Task: estimate the r²SCAN result for Mg3 N6 Nb2 Ta1 in C2/m, monoclinic.
Answer: unit cell volume (Z = 2) 250.0 Å³

Task: estimate the r2SCAN+D3(BJ) result for As1 I1 W1 in Pm, monoclinic.
Answer: volume of the conventional unit cell (Z = 4) 282.7 Å³

Q: What does PBEsol give for zircon-type LaPO4?
A: The cell volume V (Z = 4) is 326.0 Å³.

Task: estimate the r²SCAN result for Ag1 Au1 P3 in C2/m, monoclinic.
Answer: conventional cell volume (Z = 4) 390.6 Å³

Q: What does r²SCAN give for Al1 Ru2 Si1 in Fm-3m, cubic?
A: The unit-cell volume (Z = 4) is 202.2 Å³ and the volume per atom is 12.64 Å³.

Task: estimate the r²SCAN result for Ti4AlC2As in P-6m2.
Answer: unit cell volume (8 atoms) 109.0 Å³ and volume per atom 13.62 Å³

Task: estimate the PET-OMat-S (machine-learned potential) result for Ge3 Si3 Sn2 in Cm, monoclinic.
Answer: conventional cell volume 403.3 Å³, number of formula units Z 2 and volume per atom 25.20 Å³

Task: estimate the r²SCAN result for Al2 La1 Lu1 O6 in Pmc2_1, orthorhombic.
Answer: unit cell volume 210.2 Å³ and number of atoms in the cell 20

Task: estimate the PET-OMat-S (machine-learned potential) result for Al2 S3 in R-3, rhombohedral.
Answer: unit cell volume (hexagonal axes) 540.6 Å³ and number of atoms in the cell 30

Q: What does r²SCAN give for Cs1 F2 Rb1 in P4/mmm, tetragonal?
A: The unit cell volume is 99.95 Å³ and the number of formula units Z is 1.

Q: What does GFN1-xTB (tight binding) give for Mo1 S1 Se3 W1 in P3m1, trigonal?
A: The unit cell volume is 112.6 Å³ and the number of formula units Z is 1.

Task: estimate the r²SCAN result for Ag1 Au1 Mg2 in Fm-3m, cubic.
Answer: conventional cell volume 282.4 Å³ and number of formula units Z 4

Q: What does r²SCAN give for C1 Mo2 Pu1 Si2 in P4/mmm, tetragonal?
A: The cell volume V (6 atoms) is 93.78 Å³ and the volume per atom is 15.63 Å³.

Task: estimate the EAM (force field) result for Ta5W in P4/mmm.
Answer: unit cell volume 105.4 Å³, number of atoms in the cell 6 and volume per atom 17.57 Å³

Q: What does SevenNet-0 (machine-learned potential) give for Cd1 Mg2 O6 Zn3 in P31m, trigonal?
A: The volume of the unit cell (Z = 1) is 156.2 Å³.

Task: estimate the revPBE result for rocksalt RbBr in Fm-3m, cubic.
Answer: conventional cell volume 375.8 Å³ and number of atoms in the cell 8